Compound, Space group, Case, Theory, Result
Hf3O3N2, Cmc21, holes, r2SCAN+SOC, Seebeck coefficient α for a doping density of 1e+18/cm³ at 300 K 702 μV K⁻¹; Seebeck coefficient α for a doping density of 1e+19/cm³ at 300 K 504 μV K⁻¹; Seebeck coefficient α for a doping density of 1e+20/cm³ at 300 K 309 μV K⁻¹; Seebeck coefficient α for a doping density of 1e+21/cm³ at 300 K 135 μV K⁻¹
BaRhBi, C2/m, "gap: HSE06, wavelength: 193, period: 100, width: 30, height: 150", "Meep, on r2SCAN", WGP extinction ratio at 193 nm 18.3 dB; wire grid polarizer transmission (193 nm) 28 %
Cu10MgY, Pmmm, -, r²SCAN, spectral extent of optical hyperbolicity 0.00 eV; average interband contribution to Im(ε) in the 800–2500 nm range 45
InZr4AlC2, P-6m2, same cell size and shape as MgZr4InC2, r²SCAN, DOS within ~0.2 eV of E_F 0.283 states/eV per atom